With r²SCAN, we obtain for the (110) facet of PdTl₂ (I4/mcm) (remark: on the second side of (110), O next to Tl, H to Pd) an energy of dissociatively adsorbed H₂O with adjacent fragments, using the r²SCAN functional of 0.29 eV.